With DFT-PBEsol, we obtain for Ir7Ti [Fm-3m] a unit cell volume of 449.9 Å³, a number of atoms in the cell of 32 and a volume per atom of 14.06 Å³. With PBE+D3(BJ), we obtain for SiS2-type BeBr2 a unit cell volume of 315.5 Å³ and a number of formula units Z of 4. Calculations on Ca4S3 [I-43d] with r2SCAN+rVV10 yield a cell volume of 609.0 Å³ and a number of formula units Z of 4. With DFT-r2SCAN, we obtain for W3Rh2O12 [Cmm2] a unit cell volume (34 atoms) of 392.0 Å³. With r2SCAN+D3(BJ)-ATM, we obtain for C16H20S2 [P-1] a unit cell volume (Z = 1) of 349.8 Å³. Calculations on InPtTi [P-62m] with BEEF-vdW yield a cell volume V of 163.8 Å³ and a number of atoms in the cell of 9. With DFT-r2SCAN, we obtain for Zr2BeP [P21/m] a unit cell volume of 128.4 Å³ and a number of atoms in the cell of 8. With r2SCAN+rVV10, we obtain for Fe6Mn2O11 [P2] a conventional cell volume (Z = 1) of 196.1 Å³. Calculations on hcp Al with DFT-PBE yield a unit cell volume (2 atoms) of 33.31 Å³ and a volume per atom of 16.65 Å³. Calculations on Cd2Hg2S2TeSe [P1] with DFT-PBEsol yield a cell volume (24 atoms) of 677.0 Å³. Calculations on AlKSi3O8 [Pna2_1] with r2SCAN0 yield a conventional cell volume of 738.4 Å³ and a number of formula units Z of 4. Calculations on antiperovskite Co3MgC with DFT-PBEsol yield a conventional cell volume (5 atoms) of 51.80 Å³. Calculations on VS [Pmmn] with DFT-PBEsol yield a conventional cell volume of 53.00 Å³ and a number of atoms in the cell of 4. With DFT-PBEsol, we obtain for YLa7Ge3Se5 [R3m] a unit-cell volume (hexagonal axes, 48 atoms) of 1332 Å³. With DFT-r2SCAN, we obtain for YbCoSi [Pnma] a unit cell volume (12 atoms) of 193.8 Å³. With DFT (LDA), we obtain for GaB3N3P [R3m] a unit cell volume (hexagonal axes, Z = 3) of 203.7 Å³ and a volume per atom of 8.486 Å³. Calculations on HgTe [F-43m] with CAM-B3LYP yield a cell volume (Z = 4) of 282.5 Å³ and a volume per atom of 35.31 Å³. With DFT-HSE06, we obtain for AlZn3Pt4 [Fmmm] a cell volume of 456.4 Å³ and a number of formula units Z of 4. With DFT-HSE06, we obtain for β-AuTi3 a unit cell volume (Z = 2) of 130.9 Å³ and a volume per atom of 16.36 Å³. With PET-MAD-S 1.6+D3(BJ) (machine-learned potential), we obtain for TiSiO4 [Pnc2] a cell volume V of 105.3 Å³ and a number of formula units Z of 2. With DFT (LDA), we obtain for PbBaSe2 [P6_3/mmc] a cell volume V (Z = 2) of 249.3 Å³. With DFT-PBEsol, we obtain for TaTcIrAl [P42/mmc] a unit cell volume of 117.5 Å³ and a number of atoms in the cell of 8. With r2SCAN+rVV10, we obtain for CrTiC2 [R3m] a conventional cell volume (hexagonal axes) of 109.9 Å³ and a number of atoms in the cell of 12. Calculations on Na2SO4-V with r2SCANh yield a volume of the conventional unit cell of 694.4 Å³ and a number of formula units Z of 8.